Calculated properties

| Formula | Space group | System | Method | Remark | Result |
|---|---|---|---|---|---|
| PtHf | Pmma | - | r2SCAN | - | density 17.10 g/cm³; mean distance to the nearest neighbour 2.803 Å; lattice constant a 4.537 Å; lattice constant b 3.180 Å; lattice constant c 5.027 Å; mean distance from the Hf site to its 12 nearest neighbours 2.991 Å |
| cobalt hexafluorozirconate | R-3m | - | HSE06 | - | theoretical least direct gap 5.12 eV |
| InTeS | P21/c | holes | HSE06+SOC | - | highest power factor over relaxation time (300 K) 35 ×10¹⁰ W/(m K² s); highest power factor over relaxation time (600 K) 65 ×10¹⁰ W/(m K² s); highest power factor over relaxation time (900 K) 82 ×10¹⁰ W/(m K² s) |
| magnesium iodide | P3m1 | 2D sheet, number of layers: 2 | PET-OMAD-S+D3(BJ) (machine-learned potential) | - | cleavage energy 0.35 J/m² |
| Y3SiS2 | Immm | - | r2SCAN | - | mean Bader basin volume (Y) 15.5 Å³; mean Bader basin volume (Si) 32.9 Å³; mean Bader basin volume (S) 28.1 Å³ |
| Ni2PtCo3Fe2 | Cmmm | - | LDA | - | volume 10.9 Å³ per atom |
| NH4RbSO4 | Pnma | - | r2SCAN | - | theoretical band gap 5.91 eV |
| Pd15Mg2Ca2 | R-3m | - | r2SCAN | - | resistivity times mean free path along worst axis 15.4 ×10⁻¹⁶ Ω m² |
| AgNi4La2Ge3 | P-4m2 | - | r2SCAN | - | resistivity times mean free path along worst axis 22.7 ×10⁻¹⁶ Ω m² |
| Zn4Cu5Ca2 | Fmmm | - | r2SCAN | - | energy of formation -0.16 eV per atom |
| Nb2HfSrO8 | P-3m1 | - | PBEsol | - | hole mass (harmonic mean over directions) 3.266 m_e; shear modulus (Hill average) 18.52 GPa; Young's modulus (Hill average) 51.23 GPa; elastic constant C11 121.2 GPa; elastic constant C12 80.39 GPa |
| GaSi3C3N | Pm | - | r2SCAN | - | lowest optical phonon at the zone centre (negative if imaginary) 188.1 cm⁻¹; mean electronic relative permittivity 6.261; long-wavelength refractive index (mean over directions) 2.502 |
| ScNbPt6 | P4/mmm | - | r2SCAN | - | reflectance (450 nm) 62 %; reflectance (550 nm) 61 %; reflectance (633 nm) 60 %; reflectance (650 nm) 60 % |
| InSb2Se4Br | C2/m | - | r2SCAN+rVV10 | - | electrons per atom (filled shells, In 5s) 1.0; band centre from the valence band top (filled shells, In 5s) -5.81 eV; electrons per atom (filled shells, In 5p) 1.6; electrons per atom (filled shells, Sb 5s) 1.9; band centre from the valence band top (filled shells, Sb 5s) -8.21 eV; electrons per atom (filled shells, Sb 5p) 2.5 |
| IrRhZnAl | P-43m | - | SCAN | doubtful: it includes the strain energy of another functional's geometry | energy relative to the F-43m order -8.058 meV/atom |
| RhSeF | P3m1 | conduction-band electrons | r2SCAN+SOC | The undoped crystal's own electrons and holes change the coefficient by 10 μV/K or more up to 10¹⁸ per cm³ at 900 K, and the second set's often at heavier doping and lower temperature too. Those values hang on the gap, and on giving electrons and holes the same relaxation time. r2SCAN usually makes a gap too narrow. HSE06 gives these bands a gap of 1.67 eV | Seebeck coefficient at 600 K (doping 1e+18 per cm³) -662 μV/K; Seebeck coefficient at 600 K (doping 1e+19 per cm³) -465 μV/K; Seebeck coefficient at 600 K (doping 1e+20 per cm³) -277 μV/K; Seebeck coefficient at 600 K (doping 1e+21 per cm³) -138 μV/K |
| AlSmGe | I41md | conduction-band electrons | r2SCAN+SOC | The undoped crystal's own electrons and holes change the coefficient by 10 μV/K or more up to 10²⁰ per cm³ at 300 K, up to 10²⁰ at 600 K and up to 10²¹ at 900 K, and the second set's often at heavier doping and lower temperature too. Those values, of which some even have their sign reversed, hang on the overlap, and on giving electrons and holes the same relaxation time. r2SCAN can close a real gap. In the DFT code and without spin-orbit coupling, HSE06 gives these bands no gap | Seebeck coefficient at 300 K (doping 1e+18 per cm³) -4 μV/K; Seebeck coefficient at 300 K (doping 1e+19 per cm³) -9 μV/K; Seebeck coefficient at 300 K (doping 1e+20 per cm³) -47 μV/K; Seebeck coefficient at 300 K (doping 1e+21 per cm³) -57 μV/K |
| EuCO2Cl | C2/m | - | r2SCAN | - | energy above hull 48 meV/atom; cohesive energy 5.57 eV/atom; density 4.95 g/cm³ |
| SnFeNa2F6 | P1 | - | r2SCAN+U | - | effective density of valence states at 300 K 1.3e+21 per cm³; distance to the next valence band of its spin 1.00 eV; distance to the valence top of the other spin 0.60 eV |
| Au3Pd2Hf(1 0 0) surface | C2/m | - | r2SCAN | - | work function 4.80 eV |
| ZnCsSb | P63/mmc | - | PBEsol | - | bulk modulus 28 GPa |
| Be2Si5N8 | P21/m | - | HSE06 | - | theoretical least direct gap 5.97 eV |
| Ni4Ca3Si4 | I-43m | - | r2SCAN | - | field gradient Vzz (Ca) -6.03 ×10²¹ V/m²; field gradient's asymmetry (Ca) 0.00; quadrupole coupling size (Ca) 5.95 MHz; highest NQR line (Ca) 1.28 MHz; field gradient Vzz (Ni) -0.14 ×10²¹ V/m²; field gradient's asymmetry (Ni) 0.00 |
| sillenite bismuth silicon oxide | - | As at the Si position (AsSi), at the allowed chemical potentials that minimize its formation energy | r2SCAN with HSE06 band edges | - | formation energy with Fermi level in mid gap -0.76 eV |